First-principles data

Compound	Symmetry	Theory	Result
Ba3Sc2WO9	P-3m1, #164	r²SCANh	volume of the conventional unit cell 208.8 Å³; number of formula units Z 1; volume per atom 13.92 Å³
B2NAs	P3m1, #156	GGA-PBE	volume of the conventional unit cell (4 atoms) 39.65 Å³; volume per atom 9.913 Å³